[DFT-r2SCAN] MgTeO4 (Cmmm, no. 65): density of states effective mass for electrons = 0.34 m_e, effective conduction band density of states (300 K) = 4.9e+18 cm^-3, energy offset of the second conduction band from the first = 2.56 eV, effective mass of holes = 1.7 m_e, DOS effective mass m*_DOS (holes) = 1.7 m_e, VB effective density of states at 300 K = 5.3e+19 cm^-3
[DFT-r2SCAN] Rb2NaMg2H7 (I4/mmm, no. 139): density of states effective mass for electrons = 2.3 m_e, effective conduction band density of states (300 K) = 8.6e+19 cm^-3, energy offset of the second conduction band from the first = 0.37 eV, effective mass of holes = 1.3 m_e, DOS effective mass m*_DOS (holes) = 2.5 m_e, VB effective density of states at 300 K = 9.9e+19 cm^-3
[DFT-r2SCAN] SrV2SiO8 (P-3): density of states effective mass for electrons = 18 m_e, effective conduction band density of states (300 K) = 2e+21 cm^-3, energy offset of the second conduction band from the first = 0.00 eV, effective mass of holes = 2.5 m_e, DOS effective mass m*_DOS (holes) = 3.3 m_e, VB effective density of states at 300 K = 1.5e+20 cm^-3
[DFT-r2SCAN] KLuMnS3 (Cmcm, no. 63): density of states effective mass for electrons = 5.1 m_e, effective conduction band density of states (300 K) = 2.9e+20 cm^-3, energy separation to the next conduction band of the same spin = 0.04 eV, effective mass of holes = 3.3 m_e, DOS effective mass m*_DOS (holes) = 6.0 m_e, VB effective density of states at 300 K = 3.7e+20 cm^-3
[r2SCAN+rVV10] Tl5Te2Cl (I4/mcm, no. 140): density of states effective mass for electrons = 0.29 m_e, effective conduction band density of states (300 K) = 3.9e+18 cm^-3, energy offset of the second conduction band from the first = 0.69 eV, effective mass of holes = 0.23 m_e, DOS effective mass m*_DOS (holes) = 0.22 m_e, VB effective density of states at 300 K = 2.6e+18 cm^-3
[r2SCAN+rVV10] As2Se2S (R-3m, no. 166): density of states effective mass for electrons = 0.20 m_e, effective conduction band density of states (300 K) = 2.2e+18 cm^-3, energy offset of the second conduction band from the first = 0.28 eV, effective mass of holes = 0.42 m_e, DOS effective mass m*_DOS (holes) = 0.80 m_e, VB effective density of states at 300 K = 1.8e+19 cm^-3
[r2SCAN+rVV10] K2AuSbCl6 (P1, no. 1): density of states effective mass for electrons = 1.6 m_e, effective conduction band density of states (300 K) = 5e+19 cm^-3, energy offset of the second conduction band from the first = 0.56 eV, effective mass of holes = 2.0 m_e, DOS effective mass m*_DOS (holes) = 4.4 m_e, VB effective density of states at 300 K = 2.3e+20 cm^-3
[r2SCAN+U+rVV10] MnSn2Br6 (C2/m, no. 12): density of states effective mass for electrons = 0.76 m_e, effective conduction band density of states (300 K) = 1.7e+19 cm^-3, energy separation to the next conduction band of the same spin = 0.33 eV, effective mass of holes = 1.9 m_e, DOS effective mass m*_DOS (holes) = 3.3 m_e, VB effective density of states at 300 K = 1.5e+20 cm^-3
[DFT-r2SCAN] YMgO(BO3) (Pnma, no. 62): density of states effective mass for electrons = 0.62 m_e, effective conduction band density of states (300 K) = 1.2e+19 cm^-3, energy offset of the second conduction band from the first = 0.36 eV, effective mass of holes = 2.8 m_e, DOS effective mass m*_DOS (holes) = 2.7 m_e, VB effective density of states at 300 K = 1.1e+20 cm^-3
[r2SCAN+rVV10] Y2CBr2 (P-3m1): density of states effective mass for electrons = 1.6 m_e, effective conduction band density of states (300 K) = 5.2e+19 cm^-3, energy offset of the second conduction band from the first = 3.23 eV, effective mass of holes = 2.1 m_e, DOS effective mass m*_DOS (holes) = 5.6 m_e, VB effective density of states at 300 K = 3.3e+20 cm^-3
[DFT-r2SCAN] Li3Sm2DySe6 (C2/m): density of states effective mass for electrons = 1.1 m_e, effective conduction band density of states (300 K) = 3e+19 cm^-3, energy offset of the second conduction band from the first = 0.54 eV, effective mass of holes = 0.76 m_e, DOS effective mass m*_DOS (holes) = 1.9 m_e, VB effective density of states at 300 K = 6.4e+19 cm^-3
[DFT-r2SCAN] ErTmO2(CN2) (P3m1): density of states effective mass for electrons = 0.71 m_e, effective conduction band density of states (300 K) = 1.5e+19 cm^-3, energy offset of the second conduction band from the first = 1.23 eV, effective mass of holes = 2.9 m_e, DOS effective mass m*_DOS (holes) = 8.1 m_e, VB effective density of states at 300 K = 5.7e+20 cm^-3
[r2SCAN+rVV10] FrAsH (C2/m): density of states effective mass for electrons = 0.52 m_e, effective conduction band density of states (300 K) = 9.5e+18 cm^-3, energy offset of the second conduction band from the first = 0.74 eV, effective mass of holes = 0.65 m_e, DOS effective mass m*_DOS (holes) = 0.78 m_e, VB effective density of states at 300 K = 1.7e+19 cm^-3
[r2SCAN+rVV10] CsCdPuTe3 (Cmcm, no. 63): density of states effective mass for electrons = 4.6 m_e, effective conduction band density of states (300 K) = 2.5e+20 cm^-3, energy separation to the next conduction band of the same spin = 0.01 eV, energy separation to the opposite-spin conduction band minimum = 1.24 eV, effective mass of holes = 0.65 m_e, DOS effective mass m*_DOS (holes) = 0.47 m_e
[DFT-r2SCAN] Li8ThO6 (R-3, no. 148): density of states effective mass for electrons = 0.70 m_e, effective conduction band density of states (300 K) = 1.5e+19 cm^-3, energy offset of the second conduction band from the first = 0.95 eV, effective mass of holes = 3.1 m_e, DOS effective mass m*_DOS (holes) = 7.6 m_e, VB effective density of states at 300 K = 5.2e+20 cm^-3
[r2SCAN+rVV10] KAg2Br3 (Pmmn, no. 59): density of states effective mass for electrons = 0.32 m_e, effective conduction band density of states (300 K) = 4.5e+18 cm^-3, energy offset of the second conduction band from the first = 1.02 eV, effective mass of holes = 1.5 m_e, DOS effective mass m*_DOS (holes) = 6.7 m_e, VB effective density of states at 300 K = 4.4e+20 cm^-3
[DFT-r2SCAN] KMoSbO6 (Ima2, no. 46): density of states effective mass for electrons = 9.7 m_e, effective conduction band density of states (300 K) = 7.6e+20 cm^-3, energy offset of the second conduction band from the first = 0.18 eV, effective mass of holes = 2.6 m_e, DOS effective mass m*_DOS (holes) = 3.7 m_e, VB effective density of states at 300 K = 1.8e+20 cm^-3
[r2SCAN+U+rVV10] CsAgMoCl6 (P312, no. 149): density of states effective mass for electrons = 1.1 m_e, effective conduction band density of states (300 K) = 3e+19 cm^-3, energy separation to the next conduction band of the same spin = 2.91 eV, energy separation to the opposite-spin conduction band minimum = 1.70 eV, effective mass of holes = 6.7 m_e, DOS effective mass m*_DOS (holes) = 5.0 m_e
[r2SCAN+rVV10] C20H24Cl4N6Zn2 (P-1): density of states effective mass for electrons = 5.6 m_e, effective conduction band density of states (300 K) = 3.3e+20 cm^-3, energy offset of the second conduction band from the first = 0.27 eV, effective mass of holes = 6.0 m_e, DOS effective mass m*_DOS (holes) = 6.2 m_e, VB effective density of states at 300 K = 3.9e+20 cm^-3
[DFT-r2SCAN] Ag5BiF8 (I-4, no. 82): density of states effective mass for electrons = 2.6 m_e, effective conduction band density of states (300 K) = 1e+20 cm^-3, energy offset of the second conduction band from the first = 2.87 eV, effective mass of holes = 13 m_e, DOS effective mass m*_DOS (holes) = 20 m_e, VB effective density of states at 300 K = 2.2e+21 cm^-3
[DFT-r2SCAN] NaEuP4O12 (P21/c): density of states effective mass for electrons = 14 m_e, effective conduction band density of states (300 K) = 1.3e+21 cm^-3, energy separation to the next conduction band of the same spin = 0.00 eV, energy separation to the opposite-spin conduction band minimum = 3.82 eV, DOS effective mass m*_DOS (holes) = 17 m_e, VB effective density of states at 300 K = 1.8e+21 cm^-3
[DFT-r2SCAN] SrSO4 (Pnma, no. 62): density of states effective mass for electrons = 0.50 m_e, effective conduction band density of states (300 K) = 8.8e+18 cm^-3, energy offset of the second conduction band from the first = 0.65 eV, effective mass of holes = 5.5 m_e, DOS effective mass m*_DOS (holes) = 11 m_e, VB effective density of states at 300 K = 9.2e+20 cm^-3
[DFT-r2SCAN] LaCoS3 (Pnma, no. 62): density of states effective mass for electrons = 3.5 m_e, effective conduction band density of states (300 K) = 1.7e+20 cm^-3, energy offset of the second conduction band from the first = 0.00 eV, effective mass of holes = 0.58 m_e, DOS effective mass m*_DOS (holes) = 0.66 m_e, VB effective density of states at 300 K = 1.3e+19 cm^-3
[r2SCAN+U] CrSbO5 (C2/c, no. 15): density of states effective mass for electrons = 4.0 m_e, effective conduction band density of states (300 K) = 2e+20 cm^-3, energy separation to the next conduction band of the same spin = 0.05 eV, effective mass of holes = 4.5 m_e, DOS effective mass m*_DOS (holes) = 5.3 m_e, VB effective density of states at 300 K = 3e+20 cm^-3
[DFT-r2SCAN] AgCuCdCl4 (Imma, no. 74): density of states effective mass for electrons = 0.33 m_e, effective conduction band density of states (300 K) = 4.8e+18 cm^-3, energy offset of the second conduction band from the first = 1.39 eV, effective mass of holes = 4.3 m_e, DOS effective mass m*_DOS (holes) = 8.7 m_e, VB effective density of states at 300 K = 6.5e+20 cm^-3
[r2SCAN+U] La2Mn2O7 (Fd-3m, no. 227): density of states effective mass for electrons = 0.99 m_e, effective conduction band density of states (300 K) = 2.5e+19 cm^-3, energy separation to the next conduction band of the same spin = 0.00 eV, energy separation to the opposite-spin conduction band minimum = 1.75 eV, effective mass of holes = 11 m_e, DOS effective mass m*_DOS (holes) = 17 m_e
[r2SCAN+rVV10] Rb3Ce2AcTe6 (C2/m, no. 12): density of states effective mass for electrons = 23 m_e, effective conduction band density of states (300 K) = 2.8e+21 cm^-3, energy separation to the next conduction band of the same spin = 0.00 eV, DOS effective mass m*_DOS (holes) = 28 m_e, VB effective density of states at 300 K = 3.8e+21 cm^-3, valence-band separation Ev1 − Ev2 within the VBM spin channel = 0.82 eV
[DFT-r2SCAN] SmTb(PO4)2 (I-4m2, no. 119): density of states effective mass for electrons = 4.2 m_e, effective conduction band density of states (300 K) = 2.2e+20 cm^-3, energy offset of the second conduction band from the first = 0.11 eV, effective mass of holes = 3.3 m_e, DOS effective mass m*_DOS (holes) = 4.5 m_e, VB effective density of states at 300 K = 2.4e+20 cm^-3
[DFT-r2SCAN] Ac3O4At (P4/mmm, no. 123): density of states effective mass for electrons = 0.34 m_e, effective conduction band density of states (300 K) = 5e+18 cm^-3, energy offset of the second conduction band from the first = 1.52 eV, effective mass of holes = 2.2 m_e, DOS effective mass m*_DOS (holes) = 8.8 m_e, VB effective density of states at 300 K = 6.5e+20 cm^-3
[DFT-r2SCAN] UO2Cl2 (Pnma, no. 62): density of states effective mass for electrons = 26 m_e, effective conduction band density of states (300 K) = 3.3e+21 cm^-3, energy offset of the second conduction band from the first = 0.00 eV, effective mass of holes = 1.3 m_e, DOS effective mass m*_DOS (holes) = 2.0 m_e, VB effective density of states at 300 K = 6.9e+19 cm^-3
[r2SCAN+rVV10] C10H16N2O4 (P21, no. 4): density of states effective mass for electrons = 5.3 m_e, effective conduction band density of states (300 K) = 3.1e+20 cm^-3, energy offset of the second conduction band from the first = 0.03 eV, effective mass of holes = 5.8 m_e, DOS effective mass m*_DOS (holes) = 4.5 m_e, VB effective density of states at 300 K = 2.4e+20 cm^-3
[DFT-r2SCAN] Ca2InIrO6 (P21/c, no. 14): density of states effective mass for electrons = 4.6 m_e, effective conduction band density of states (300 K) = 2.5e+20 cm^-3, energy separation to the next conduction band of the same spin = 0.01 eV, effective mass of holes = 4.0 m_e, DOS effective mass m*_DOS (holes) = 5.7 m_e, VB effective density of states at 300 K = 3.4e+20 cm^-3